Within HSE06 hybrid DFT, tetragonal intermetallic Sr2PtAuAl12 in I4/mmm is found to have a cell volume V of 645.9 Å³, a number of formula units Z of 2 and a volume per atom of 20.19 Å³. GeBr3 in R-3 was studied in r2SCAN+D3(BJ), where its cell volume V (hexagonal axes) equals 835.7 Å³ and its number of formula units Z equals 6. cubic protactinium boride PaB12 in Fm-3m was studied in r2SCAN+rVV10, where its cell volume V (52 atoms) equals 420.2 Å³ and its volume per atom equals 8.080 Å³. cubic strontium hafnium lanthanum oxide Sr2HfLaO6 in Fm-3m was studied in r2SCAN meta-GGA, where its cell volume V (40 atoms) equals 649.9 Å³. orthorhombic tantalum titanium niobium oxide TaTiNb2O8 in Pmmm was studied in DFT (PBEsol) (remark: doubtful), where its cell volume V (Z = 1) equals 136.9 Å³. trigonal strontium zinc tantalate in P-3m1 was studied in HSE06 hybrid DFT, where its cell volume V equals 194.2 Å³, its number of atoms in the cell equals 15 and its volume per atom equals 12.95 Å³. Within vdW-DF2, rhombohedral Bi2Se3 in R-3m is found to have a cell volume V (hexagonal axes, Z = 3) of 495.9 Å³ and a volume per atom of 33.06 Å³. Within GFN1-xTB (tight binding), rhombohedral Ga3AlNAs3 in R3m is found to have a cell volume V (hexagonal axes, 24 atoms) of 495.3 Å³. Within PET-OMat-S (machine-learned potential), TiPd2NiGe2 in P-4m2 is found to have a cell volume V of 91.59 Å³ and a number of formula units Z of 1. Within MACE-MPA-0 (machine-learned potential), TiMoGe2Si2 in C2 is found to have a cell volume V (Z = 2) of 176.0 Å³ and a volume per atom of 14.67 Å³. Within rVV10, 6R-PbI2 in R-3m is found to have a cell volume V (hexagonal axes) of 387.2 Å³ and a number of formula units Z of 3. triclinic cesium indium oxide Cs3InO3 in P-1 was studied in HSE06 hybrid DFT, where its cell volume V (Z = 2) equals 360.8 Å³.